Simulation summary

Task: estimate the r²SCAN result for Y2Au3GaAl4 (P-4m2).
Answer: K0 107 GPa

Task: estimate the r²SCAN result for CrIr8 (I4/mmm).
Answer: K0 344 GPa

Q: What does r²SCAN give for CaNi2AsP (I4mm)?
A: The K0 is 104 GPa.

Q: What does r2SCAN+rVV10 give for Sr5SnTe6 (C2/m)?
A: The K0 is 38 GPa.

Task: estimate the r²SCAN result for Tm3Ir (Pnma).
Answer: K0 72 GPa

Task: estimate the r²SCAN result for Hf2TiSi2 (P4/mbm).
Answer: K0 151 GPa

Q: What does r2SCAN+U give for Sr2Fe(CO3)F5 (P2_1/c)?
A: The K0 is 60 GPa.

Task: estimate the r2SCAN+U result for Fe2V2O7 (C2/m).
Answer: K0 117 GPa

Q: What does SevenNet-0 (machine-learned potential) give for NbIr2 (Cmcm) (remark: doubtful: it relaxed to a cell whose proportions differ from the given one's by over 8%)?
A: The K0 is 284 GPa.

Task: estimate the r²SCAN result for Co8N (Fm-3m).
Answer: K0 221 GPa

Q: What does r²SCAN give for La3Y4 (I4/mmm)?
A: The K0 is 32 GPa.

Task: estimate the r2SCAN+rVV10 result for MgCdTe2 (P-4m2).
Answer: K0 19 GPa